First-principles data

Task: estimate the DFT-r2SCAN result for CoLa<sub>4</sub>Sb [P2<sub>1</sub>/m, monoclinic].
Answer: electron occupation of the 5d subshell per lanthanum atom 2.2, E<sub>F</sub>-referenced center of mass of the occupied La 5d partial DOS -1.63 eV, electron occupation of the 4f subshell per lanthanum atom 0.2, E<sub>F</sub>-referenced center of mass of the occupied La 4f partial DOS -1.45 eV, electron occupation of the 3d subshell per cobalt atom 7.9 and E<sub>F</sub>-referenced center of mass of the occupied Co 3d partial DOS -1.80 eV

Task: estimate the DFT-r2SCAN result for YMgTl [P-62m].
Answer: electron occupation of the 4d subshell per yttrium atom 2.1, E<sub>F</sub>-referenced center of mass of the occupied Y 4d partial DOS -2.01 eV, electron occupation of the 6s subshell per thallium atom 1.4, E<sub>F</sub>-referenced center of mass of the occupied Tl 6s partial DOS -7.50 eV, electron occupation of the 6p subshell per thallium atom 3.2 and E<sub>F</sub>-referenced center of mass of the occupied Tl 6p partial DOS -2.13 eV

Q: What does r²SCAN+rVV10 give for ZnGdFrTe<sub>3</sub> [Cmcm, orthorhombic]?
A: The electron occupation of the 5d subshell per gadolinium atom is 1.9, the electron occupation of the 4f subshell per gadolinium atom is 7.1, the occupied Gd 4f band centre relative to the VBM is -5.11 eV, the electron occupation of the 3d subshell per zinc atom is 10, the occupied Zn 3d band centre relative to the VBM is -6.86 eV and the electron occupation of the 5s subshell per tellurium atom is 1.8.

Task: estimate the DFT-r2SCAN result for Ga<sub>12</sub>Zn<sub>6</sub>Au [R-3, rhombohedral].
Answer: electron occupation of the 4p subshell per gallium atom 2.3 and E<sub>F</sub>-referenced center of mass of the occupied Ga 4p partial DOS -3.93 eV

Task: estimate the DFT-r2SCAN result for SnCuPt<sub>2</sub> [P4/mmm, tetragonal].
Answer: electron occupation of the 5p subshell per tin atom 2.7 and E<sub>F</sub>-referenced center of mass of the occupied Sn 5p partial DOS -5.18 eV

Q: What does DFT-r2SCAN give for Sn<sub>4</sub>Pd<sub>2</sub>Ir [R-3m, rhombohedral]?
A: The electron occupation of the 5p subshell per tin atom is 2.5 and the E<sub>F</sub>-referenced center of mass of the occupied Sn 5p partial DOS is -3.51 eV.

Task: estimate the DFT-r2SCAN result for Ga<sub>40</sub>Mo<sub>8</sub>C [R-3, rhombohedral].
Answer: electron occupation of the 2p subshell per carbon atom 3.1 and E<sub>F</sub>-referenced center of mass of the occupied C 2p partial DOS -3.89 eV

Task: estimate the DFT-r2SCAN result for NbZr<sub>2</sub>Hf<sub>3</sub>N<sub>6</sub> [C2/m, monoclinic].
Answer: electron occupation of the 5d subshell per hafnium atom 2.3, E<sub>F</sub>-referenced center of mass of the occupied Hf 5d partial DOS -5.17 eV, electron occupation of the 4d subshell per zirconium atom 2.5, E<sub>F</sub>-referenced center of mass of the occupied Zr 4d partial DOS -4.42 eV, electron occupation of the 4d subshell per niobium atom 3.8 and E<sub>F</sub>-referenced center of mass of the occupied Nb 4d partial DOS -3.30 eV

Q: What does DFT-r2SCAN give for Ni<sub>2</sub>YGe [Pnma, orthorhombic]?
A: The electron occupation of the 4d subshell per yttrium atom is 2.2, the E<sub>F</sub>-referenced center of mass of the occupied Y 4d partial DOS is -2.65 eV, the electron occupation of the 3d subshell per nickel atom is 8.9, the E<sub>F</sub>-referenced center of mass of the occupied Ni 3d partial DOS is -1.97 eV, the electron occupation of the 4s subshell per germanium atom is 1.4 and the E<sub>F</sub>-referenced center of mass of the occupied Ge 4s partial DOS is -9.62 eV.

Task: estimate the DFT-r2SCAN result for CuH<sub>4</sub>P<sub>2</sub>O<sub>6</sub> [P2<sub>1</sub>/c, monoclinic].
Answer: electron occupation of the 2p subshell per oxygen atom 5.0 and occupied O 2p band centre relative to the VBM -3.78 eV

Task: estimate the DFT-r2SCAN result for RuWNbTa [F-43m, cubic].
Answer: electron occupation of the 4d subshell per ruthenium atom 7.2 and E<sub>F</sub>-referenced center of mass of the occupied Ru 4d partial DOS -3.35 eV

Task: estimate the r²SCAN+U result for TbCoO3 [Pnma].
Answer: electron occupation of the 5d subshell per terbium atom 1.2, occupied Tb 5d band centre relative to the VBM -3.11 eV, electron occupation of the 3d subshell per cobalt atom 7.1, occupied Co 3d band centre relative to the VBM -2.19 eV, electron occupation of the 2p subshell per oxygen atom 4.9 and occupied O 2p band centre relative to the VBM -2.60 eV

Task: estimate the DFT-r2SCAN result for Ti3WC4 [R-3m].
Answer: electron occupation of the 3d subshell per titanium atom 2.7, E<sub>F</sub>-referenced center of mass of the occupied Ti 3d partial DOS -3.73 eV, electron occupation of the 5d subshell per tungsten atom 4.6, electron occupation of the 2p subshell per carbon atom 3.4 and E<sub>F</sub>-referenced center of mass of the occupied C 2p partial DOS -4.04 eV

Q: What does r²SCAN+U give for CrCoLa<sub>2</sub>O<sub>6</sub> [P2<sub>1</sub>/c, monoclinic]?
A: The electron occupation of the 3d subshell per chromium atom is 4.1, the occupied Cr 3d band centre relative to the VBM is -2.40 eV, the electron occupation of the 2p subshell per oxygen atom is 4.9 and the occupied O 2p band centre relative to the VBM is -3.16 eV.

Task: estimate the DFT-r2SCAN result for NiPt5Bi [P4/mmm].
Answer: electron occupation of the 6p subshell per bismuth atom 3.1

Task: estimate the r²SCAN+rVV10 result for La4RuSeS2 [P2/m].
Answer: electron occupation of the 4p subshell per selenium atom 4.5, E<sub>F</sub>-referenced center of mass of the occupied Se 4p partial DOS -4.17 eV, electron occupation of the 3p subshell per sulfur atom 4.6 and E<sub>F</sub>-referenced center of mass of the occupied S 3p partial DOS -4.31 eV

Task: estimate the DFT-r2SCAN result for Co<sub>4</sub>CeB [P6/mmm, hexagonal].
Answer: electron occupation of the 2p subshell per boron atom 2.6 and E<sub>F</sub>-referenced center of mass of the occupied B 2p partial DOS -4.13 eV

Q: What does r²SCAN+rVV10 give for C<sub>24</sub>H<sub>24</sub>MnN<sub>6</sub>O<sub>8</sub>S<sub>2</sub> [P-1, triclinic]?
A: The electron occupation of the 2p subshell per carbon atom is 2.8, the occupied C 2p band centre relative to the VBM is -5.58 eV, the electron occupation of the 2p subshell per oxygen atom is 4.9, the occupied O 2p band centre relative to the VBM is -5.11 eV, the electron occupation of the 3p subshell per sulfur atom is 1.3 and the occupied S 3p band centre relative to the VBM is -8.08 eV.

Task: estimate the DFT-r2SCAN result for Rh<sub>4</sub>NiSr<sub>2</sub>As<sub>3</sub> [P-4m2, tetragonal].
Answer: electron occupation of the 4p subshell per arsenic atom 3.7 and E<sub>F</sub>-referenced center of mass of the occupied As 4p partial DOS -4.23 eV

Task: estimate the DFT-r2SCAN result for K2Zr(OH)6 [R-3].
Answer: electron occupation of the 3p subshell per potassium atom 6.0, occupied K 3p band centre relative to the VBM -10.97 eV, electron occupation of the 4d subshell per zirconium atom 1.8, occupied Zr 4d band centre relative to the VBM -2.60 eV, electron occupation of the 2p subshell per oxygen atom 5.1 and occupied O 2p band centre relative to the VBM -1.68 eV

Task: estimate the DFT-r2SCAN result for BaSrAu2In2 [P-3m1].
Answer: electron occupation of the 5p subshell per barium atom 6.0, E<sub>F</sub>-referenced center of mass of the occupied Ba 5p partial DOS -13.97 eV, electron occupation of the 5d subshell per gold atom 9.7, E<sub>F</sub>-referenced center of mass of the occupied Au 5d partial DOS -4.50 eV, electron occupation of the 5s subshell per indium atom 1.6 and E<sub>F</sub>-referenced center of mass of the occupied In 5s partial DOS -5.43 eV

Task: estimate the DFT-r2SCAN result for SnAuLa [F-43m, cubic].
Answer: electron occupation of the 5d subshell per lanthanum atom 2.2, occupied La 5d band centre relative to the VBM -2.45 eV, electron occupation of the 4f subshell per lanthanum atom 0.2, occupied La 4f band centre relative to the VBM -2.42 eV, electron occupation of the 5d subshell per gold atom 9.5 and occupied Au 5d band centre relative to the VBM -4.95 eV

Task: estimate the DFT-r2SCAN result for Mg3Rh4Ga [R-3m].
Answer: electron occupation of the 4d subshell per rhodium atom 8.7, E<sub>F</sub>-referenced center of mass of the occupied Rh 4d partial DOS -1.95 eV, electron occupation of the 4s subshell per gallium atom 1.2, E<sub>F</sub>-referenced center of mass of the occupied Ga 4s partial DOS -6.89 eV, electron occupation of the 4p subshell per gallium atom 2.4 and E<sub>F</sub>-referenced center of mass of the occupied Ga 4p partial DOS -3.39 eV

Q: What does r²SCAN+rVV10 give for Sc<sub>2</sub>CaTe<sub>4</sub> [Cmcm, orthorhombic]?
A: The electron occupation of the 3d subshell per scandium atom is 1.7, the occupied Sc 3d band centre relative to the VBM is -2.61 eV, the electron occupation of the 5s subshell per tellurium atom is 1.8, the occupied Te 5s band centre relative to the VBM is -10.98 eV, the electron occupation of the 5p subshell per tellurium atom is 4.9 and the occupied Te 5p band centre relative to the VBM is -2.56 eV.

Task: estimate the DFT-r2SCAN result for GaIn<sub>2</sub>Pd<sub>4</sub>Y [R-3m, rhombohedral].
Answer: electron occupation of the 5p subshell per indium atom 2.1, E<sub>F</sub>-referenced center of mass of the occupied In 5p partial DOS -3.23 eV, electron occupation of the 4s subshell per gallium atom 1.1, E<sub>F</sub>-referenced center of mass of the occupied Ga 4s partial DOS -7.31 eV, electron occupation of the 4p subshell per gallium atom 2.1 and E<sub>F</sub>-referenced center of mass of the occupied Ga 4p partial DOS -3.98 eV

Task: estimate the r²SCAN+U result for FeGa2SnO6 [P1].
Answer: electron occupation of the 5s subshell per tin atom 0.6, occupied Sn 5s band centre relative to the VBM -8.22 eV, electron occupation of the 5p subshell per tin atom 0.9, occupied Sn 5p band centre relative to the VBM -5.71 eV, electron occupation of the 2p subshell per oxygen atom 5.0 and occupied O 2p band centre relative to the VBM -4.39 eV

Task: estimate the DFT-r2SCAN result for AuLaH [P4/nmm, tetragonal].
Answer: electron occupation of the 5d subshell per lanthanum atom 2.1, E<sub>F</sub>-referenced center of mass of the occupied La 5d partial DOS -3.03 eV, electron occupation of the 4f subshell per lanthanum atom 0.2, E<sub>F</sub>-referenced center of mass of the occupied La 4f partial DOS -2.96 eV, electron occupation of the 5d subshell per gold atom 9.6 and E<sub>F</sub>-referenced center of mass of the occupied Au 5d partial DOS -4.64 eV

Q: What does DFT-r2SCAN give for IrNi<sub>4</sub>Co<sub>5</sub> [P1, triclinic]?
A: The electron occupation of the 3d subshell per cobalt atom is 7.7, the E<sub>F</sub>-referenced center of mass of the occupied Co 3d partial DOS is -2.92 eV, the electron occupation of the 3d subshell per nickel atom is 8.8, the E<sub>F</sub>-referenced center of mass of the occupied Ni 3d partial DOS is -2.41 eV, the electron occupation of the 5d subshell per iridium atom is 8.1 and the E<sub>F</sub>-referenced center of mass of the occupied Ir 5d partial DOS is -3.74 eV.

Task: estimate the DFT-r2SCAN result for GaGdRb<sub>2</sub>Si<sub>4</sub>O<sub>12</sub> [C2/c, monoclinic].
Answer: electron occupation of the 2p subshell per oxygen atom 5.1 and occupied O 2p band centre relative to the VBM -2.56 eV

Task: estimate the DFT-r2SCAN result for Sn<sub>2</sub>CuCoSc<sub>2</sub> [P3m1, trigonal].
Answer: electron occupation of the 3d subshell per scandium atom 1.9, E<sub>F</sub>-referenced center of mass of the occupied Sc 3d partial DOS -1.83 eV, electron occupation of the 3d subshell per cobalt atom 7.8, E<sub>F</sub>-referenced center of mass of the occupied Co 3d partial DOS -2.01 eV, electron occupation of the 3d subshell per copper atom 9.7 and E<sub>F</sub>-referenced center of mass of the occupied Cu 3d partial DOS -3.29 eV

Q: What does DFT-r2SCAN give for In<sub>3</sub>IrNb<sub>12</sub> [Pmmm, orthorhombic]?
A: The electron occupation of the 4d subshell per niobium atom is 4.2, the E<sub>F</sub>-referenced center of mass of the occupied Nb 4d partial DOS is -1.95 eV, the electron occupation of the 5d subshell per iridium atom is 7.7, the E<sub>F</sub>-referenced center of mass of the occupied Ir 5d partial DOS is -3.54 eV, the electron occupation of the 5s subshell per indium atom is 1.0 and the E<sub>F</sub>-referenced center of mass of the occupied In 5s partial DOS is -6.58 eV.

Task: estimate the r²SCAN+rVV10 result for Al<sub>3</sub>H<sub>7</sub>S [P3m1, trigonal].
Answer: electron occupation of the 3p subshell per aluminum atom 1.7, electron occupation of the 1s subshell per hydrogen atom 1.2, occupied H 1s band centre relative to the VBM -2.97 eV, electron occupation of the 3p subshell per sulfur atom 4.8 and occupied S 3p band centre relative to the VBM -1.15 eV